formula, symmetry, case, method, remark, result, experiment
indium(I) sulfide, "Cmcm, no. 63", -4.5% biaxial (001) strain at constant perpendicular cell length, PET-OMat-S (machine-learned potential), -, lowest optical phonon at the zone centre (negative if imaginary) -31.05 cm⁻¹, -
monoclinic calcium pyroniobate, -, -, r²SCAN, -, lowest optical phonon at the zone centre (negative if imaginary) 60.30 cm⁻¹; mean electronic relative permittivity 4.468; long-wavelength refractive index (mean over directions) 2.114, "refractive index 2.16 (single crystal, middle principal value)"
RbMgSb, "P4/nmm, no. 129", pressurized to 1 GPa, DFT-LDA, -, lowest optical phonon at the zone centre (negative if imaginary) 65.35 cm⁻¹, -
ordered PbS0.8Te0.2, "R-3m, no. 166", -, GGA-PBEsol, -, lowest optical phonon at the zone centre (negative if imaginary) 31.15 cm⁻¹, -
HfPtS2Se2, P-3m1, -, rVV10, -, lowest optical phonon at the zone centre (negative if imaginary) 22.90 cm⁻¹, -
Ba2MgCaSe4, "P2/m, no. 10", -, GGA-PBEsol, -, lowest optical phonon at the zone centre (negative if imaginary) 53.08 cm⁻¹; mean electronic relative permittivity 6.177; long-wavelength refractive index (mean over directions) 2.485, -
SnGe3S2Se2, "R3m, no. 160", "biaxial ε∥ = -0.5%, (0001) plane", r²SCAN, doubtful: it relaxed to a cell whose proportions differ from the given one's by over 8%, lowest optical phonon at the zone centre (negative if imaginary) 38.99 cm⁻¹, -
NiAu, "P4/nmm, no. 129", pressurized to 2 GPa, r²SCAN, -, lowest optical phonon at the zone centre (negative if imaginary) 71.17 cm⁻¹, -
Cd2GeSe4, I-42m, "+2.4% biaxial strain in the (001) plane, other dimensions held", GGA-PBEsol, -, lowest optical phonon at the zone centre (negative if imaginary) 50.17 cm⁻¹; mean electronic relative permittivity 7.103; long-wavelength refractive index (mean over directions) 2.665, -
SrAg2GaSn, "Imm2, no. 44", -, PET-OMAD-S (machine-learned potential), -, lowest optical phonon at the zone centre (negative if imaginary) 61.24 cm⁻¹, -
NbMo4Si, "Amm2, no. 38", uniaxially strained by -1% along [001], GGA-PBEsol, -, lowest optical phonon at the zone centre (negative if imaginary) 104.2 cm⁻¹, -
Au2HgGeS2Te2, C2, on the lattice of Ag2HgGeS2Te2, GGA-PBEsol, -, lowest optical phonon at the zone centre (negative if imaginary) 15.93 cm⁻¹, -
NaLi2BrI2, "I4/mmm, no. 139", pressurized to 4 GPa, r²SCAN, -, lowest optical phonon at the zone centre (negative if imaginary) 51.07 cm⁻¹; mean electronic relative permittivity 3.695; long-wavelength refractive index (mean over directions) 1.922; birefringence (extraordinary less ordinary index) -0.023, -
MgSc2O, R3m, -, HSE, -, lowest optical phonon at the zone centre (negative if imaginary) 114.5 cm⁻¹, -
Sr2MgZnN, "P4/mmm, no. 123", -, HSE, -, lowest optical phonon at the zone centre (negative if imaginary) 55.07 cm⁻¹, -
Al2Se5, "I4/m, no. 87", "biaxial ε∥ = -1%, (001) plane", PBEsol+D3(BJ)-ATM, -, lowest optical phonon at the zone centre (negative if imaginary) 98.98 cm⁻¹; mean electronic relative permittivity 11.69; long-wavelength refractive index (mean over directions) 3.420; birefringence (extraordinary less ordinary index) -0.951, -